Computed values

Ba₃YFe₂O₉ (space group No. 156) by r²SCAN + spin-orbit coupling → magnetocrystalline anisotropy K 0.044 MJ/m³, magnetic anisotropy ΔE 0.029 meV per magnetic atom, spin-only saturation magnetization μ₀M_s 0.22 T
Ni₃Rh₃Pt₂ (space group No. 47) by r²SCAN + spin-orbit coupling → magnetocrystalline anisotropy K 4.67 MJ/m³, magnetic anisotropy ΔE 0.51 meV per magnetic atom, μ₀H_a 18 T, magnetic hardness parameter κ 3.68, theoretical maximum energy product 86 kJ/m³, spin-only saturation magnetization μ₀M_s 0.66 T
FeNi4Rh4 (space group I4/mmm) by r²SCAN + spin-orbit coupling → magnetocrystalline anisotropy K 2.31 MJ/m³, magnetic hardness parameter κ 1.76, theoretical maximum energy product 187 kJ/m³, spin-only saturation magnetization μ₀M_s 0.97 T
VPd₈Pt₂ (space group No. 12) by r²SCAN + spin-orbit coupling → magnetocrystalline anisotropy K 0.44 MJ/m³, magnetic anisotropy ΔE 0.45 meV per magnetic atom